Se4Br2 (C2) by r2SCAN+rVV10 → energy above the convex hull of competing phases 15 meV atom⁻¹
Ag2NiTeO6 (R3) by r2SCAN+U → energy above the convex hull of competing phases 40 meV atom⁻¹
Th2MnCoC2H2 (P4_2/mnm) by DFT (r2SCAN) → energy above the convex hull of competing phases 107 meV atom⁻¹, D(E_F) 0.25 per eV per atom
Ta3VSb12O32 (P1) by DFT (r2SCAN) → energy above the convex hull of competing phases 13 meV atom⁻¹